Computed values

At the r²SCAN level, the tetragonal Np₂Se₅ (100) surface [P4₂/nmc, no. 137] (Se termination above Np₂Se₃) shows a magnetic moment within the atomic spheres of the uppermost Np atoms of 3.33 μ_B.
At the r2SCAN+U level, the rhombohedral CaCo(CO₃)₂ (0001) surface [R3̄, no. 148] (half a layer of Co termination above CO₃) shows a magnetic moment within the atomic spheres of the uppermost Co atoms of 2.49 μ_B.
According to r2SCAN+U, the (001) surface of Ca2MnFeO5 [Pnma] (ending in 2 O over O) has a magnetic moment within the atomic spheres of the uppermost Fe atoms of 3.57 μ_B and a magnetic moment within the atomic spheres of the uppermost Mn atoms of 3.08 μ_B.
According to r2SCAN+U, the tetragonal Ca₂FeO₃Cl (100) surface [P4/nmm, no. 129] (Ca₂FeO₃Cl termination above Ca₂FeO₃Cl) has a magnetic moment within the atomic spheres of the uppermost Fe atoms of 3.70 μ_B.
According to r2SCAN+U, the (001) surface of BaMo2O2(P2O7)2 [P21/c] (ending in O (out of MoO2) over half a plane of O, half a plane of O2P2, half a plane of O, MoO (out of MoO2) and OP) has a magnetic moment within the atomic spheres of the uppermost Mo atoms of 0.37 μ_B.
At the r2SCAN+U level, the monoclinic CaV₃O₈ (101) surface [C2/m, no. 12] (O termination above O and 2 O) shows a magnetic moment within the atomic spheres of the uppermost V atoms of 0.03 μ_B.
At the r2SCAN+rVV10 level, the monoclinic C₁₂H₁₆CuN₄O₄ (010) surface [P2₁/c, no. 14] (half a layer of H termination above H, H, H, O, CO, C, C₂H₃, C, N, CuC₂H₂N₂, N, C, C₂H₃, C, CO, O, H, H, H, 2 H and H) shows a magnetic moment within the atomic spheres of the uppermost Cu atoms of 0.69 μ_B.
At the r2SCAN+U level, a (100)-oriented surface of triclinic Ni₃Mo₂O₈(SeO₃) [P1̄, no. 2] (O termination above Ni, O, O and MoO) shows a magnetic moment within the atomic spheres of the uppermost Ni atoms of 1.63 μ_B.
At the r2SCAN+U level, the trigonal MgZnMnF₆ (101̄2) surface [P3̄1c, no. 163] (2 F termination above 2 F and MgZn) shows a magnetic moment within the atomic spheres of the uppermost Mn atoms of 4.15 μ_B.
At the r2SCAN+U level, the (11-1) surface of Fe(SO4)F [C2/c] (ending in O over S, O and 2 O) shows a magnetic moment within the atomic spheres of the uppermost Fe atoms of 3.98 μ_B.
At the r²SCAN level, the tetragonal Y₂FeCoSi₂ (001) surface [P4̄m2, no. 115] (Y termination above Si) shows a magnetic moment within the atomic spheres of the uppermost Fe atoms of 1.18 μ_B and a magnetic moment within the atomic spheres of the uppermost Co atoms of 0.95 μ_B.
According to r2SCAN+U+rVV10, the triclinic MnInF₃ (010) surface [P1̄, no. 2] (F termination above In) has a magnetic moment within the atomic spheres of the uppermost Mn atoms of 4.06 μ_B.
According to r²SCAN, the (001) surface of Co4Ga3Al [P4/mmm] (ending in half a plane of Ga over Co, Ga, Co and Al) has a magnetic moment within the atomic spheres of the uppermost Co atoms of 0.87 μ_B.
According to r²SCAN, the tetragonal CaCo₂Ge₂ (103) surface [I4/mmm, no. 139] (Co termination above Ge) has a magnetic moment within the atomic spheres of the uppermost Co atoms of 1.47 μ_B.
At the r2SCAN+U level, the quadruple perovskite ErCu₃Fe₄O₁₂ (100) surface (half a layer of Fe termination above 2 O) (remark: 4f moments left out) shows a magnetic moment within the atomic spheres of the uppermost Fe atoms of 3.66 μ_B.
According to r2SCAN+U, the (221) surface of LaNiB3O7 [Cmme] (ending in 2 O over B) has a magnetic moment within the atomic spheres of the uppermost Ni atoms of 1.64 μ_B.